DFT results

Task: estimate the r2SCAN result for monoclinic CsKZnSn (P21/m).
Answer: electron effective mass 0.96 m_e

Task: estimate the r2SCAN result for orthorhombic LuScO3 (Pnma).
Answer: electron effective mass 2.60 m_e

Task: estimate the r2SCAN+SOC result for trigonal FrCu3S2 (P-3m1).
Answer: electron effective mass 0.45 m_e

Task: estimate the SOGGA result for NbS2H (R3m).
Answer: electron effective mass 0.69 m_e

Task: estimate the r2SCAN result for tetragonal RbCdCl2Br (P4/mmm) (uniaxial strain ∥ [001]: +2%).
Answer: electron effective mass 0.24 m_e

Task: estimate the r2SCAN+rVV10 result for orthorhombic Cs3CuBr5 (Ibam).
Answer: electron effective mass 24.00 m_e

Task: estimate the LDA result for Li4HgN2 (R-3m).
Answer: electron effective mass 0.50 m_e

Q: What does r2SCAN+rVV10 give for orthorhombic TmLuS2Br2 (Pmm2)?
A: The electron effective mass is 0.69 m_e.

Q: What does r2SCAN give for KGaSi (P-6m2)?
A: The electron effective mass is 0.44 m_e.

Task: estimate the PBEsol result for monoclinic KNa5H4F2 (Cm).
Answer: electron effective mass 0.55 m_e

Q: What does r2SCAN give for tetragonal TlCuCl2F (I4/mcm)?
A: The electron effective mass is 3.00 m_e.

Q: What does r2SCAN+rVV10 give for monoclinic C5H5BrN2 (P21/c)?
A: The electron effective mass is 8.90 m_e.

Task: estimate the r2SCAN result for Li4Sr3Si2N6 (C2/m).
Answer: electron effective mass 0.75 m_e

Task: estimate the r2SCAN result for monoclinic Eu(OH)I (C2/m).
Answer: electron effective mass 0.32 m_e

Task: estimate the r2SCAN+rVV10 result for monoclinic Cu(O2)F3 (P2/m).
Answer: electron effective mass 2.90 m_e

Task: estimate the r2SCAN result for rhombohedral ordered Hf0.75Zr0.25O2 (R-3m) (at a pressure of 15 GPa) (remark: doubtful: two programs disagree under PBEsol).
Answer: electron effective mass 1.10 m_e